Task: estimate the r2SCAN result for orthorhombic La2NiSe4 (Fmmm, #69).
Answer: conventional cell volume 692.1 Å³ and number of atoms in the cell 28

Q: What does r2SCAN+rVV10 give for rhombohedral FeSbSe3 (R3m, #160)?
A: The conventional cell volume (hexagonal axes) is 384.3 Å³, the number of atoms in the cell is 15 and the volume per atom is 25.62 Å³.